DFT results

SnTlCl₃ [R3̄]
functional: r2SCAN+rVV10
calculated band gap: 3.65 eV